| formula | symmetry | theory | result |
|---|---|---|---|
| trigonal HfTi2Ga3 | P-3m1 | PET-OMat-S (machine-learned potential) | cell volume (Z = 1) 102.3 Å³ |
| monoclinic Rb2Li2Cd2Se3S | C2 | r2SCAN meta-GGA | cell volume V 529.6 Å³; number of formula units Z 2 |
| cubic RuCoGaGe | F-43m | MACE-MPA-0 (machine-learned potential) | volume of the unit cell (Z = 4) 208.3 Å³ |
| zincblende CdTe | F-43m | PW91 | unit cell volume 285.6 Å³; number of formula units Z 4; volume per atom 35.70 Å³ |
| Cs2KZrOH5 | I4mm | SevenNet-l3i5 (machine-learned potential) | cell volume 430.0 Å³; number of formula units Z 2 |
| hexagonal CsZnP | P6_3/mmc | r2SCAN meta-GGA | cell volume V 169.9 Å³; number of atoms in the cell 6 |
| monoclinic HgBO2 | P2_1/c | r²SCAN+rVV10 | volume of the conventional unit cell (Z = 4) 216.3 Å³; volume per atom 13.52 Å³ |
| hexagonal Mn3Ru3ZnP4 | P-6m2 | r2SCAN meta-GGA | cell volume V 146.5 Å³; number of formula units Z 1 |